ensemble Monte Carlo (on r²SCAN's valleys corrected by HSE06, with an input set by hand) predicts that trigonal PtS$_{2}$ [P$\bar{3}$m1] (bands: hse06, direction: fastest, kelvin: 300, field: 100, length: 50, screening: 0.058) (remark: with an input chosen by hand, with couplings borrowed from higher states) has a longitudinal electron mobility (∥ E, Monte Carlo) of 130 cm² V⁻¹ s⁻¹.